Calculated properties

cubic HfO<sub>2</sub> (space group Fm-3m, #225) by rVV10+U => cell volume V (12 atoms) 134.2 Å³
trigonal PtSSe (space group P-3m1, #164) by r2SCAN+D3(BJ) => cell volume V (6 atoms) 119.2 Å³, volume per atom 19.86 Å³
γ-CuBr by HSE06+D3 => cell volume V 177.6 Å³, number of formula units Z 4
trigonal rubidium lithium cadmium sulfide (RbLiCd<sub>3</sub>S<sub>4</sub>) (space group P3m1, #156) by DFT-r2SCAN => cell volume V (9 atoms) 224.2 Å³
tetragonal intermetallic Zr<sub>8</sub>Pd (space group I4/mmm, #139) by DFT-r2SCAN => cell volume V 392.7 Å³, number of atoms in the cell 18
rhombohedral manganese iron chromium oxide (Mn<sub>3</sub>Fe<sub>2</sub>CrO<sub>8</sub>) (space group R3m, #160) by r2SCAN+U => cell volume V (hexagonal axes, Z = 3) 464.9 Å³
orthorhombic chromium copper boride (CrCuB) (space group Cmcm, #63) by DFT-r2SCAN => cell volume V 115.9 Å³, number of formula units Z 4
hexagonal intermetallic Ti<sub>3</sub>Zr (space group P-6m2, #187) by DFT (LDA) => cell volume V 69.87 Å³, number of formula units Z 1
rhombohedral KTaBr<sub>3</sub>Cl<sub>3</sub> (space group R3m, #160) by r2SCAN+rVV10 => cell volume V (hexagonal axes) 773.8 Å³, number of atoms in the cell 24
Ni2Mn3F10 (space group C2/m) by r2SCAN+U => cell volume V (30 atoms) 361.5 Å³
orthorhombic lithium silver gold oxide (Li<sub>2</sub>AgAuO<sub>2</sub>) (space group Fmmm, #69) by HSEsol => cell volume V 620.6 Å³, number of formula units Z 8, volume per atom 12.93 Å³
monoclinic barium bismuth oxide (BaBi<sub>2</sub>O<sub>4</sub>) (space group C2/m, #12) by rVV10 => cell volume V (28 atoms) 550.1 Å³, volume per atom 19.65 Å³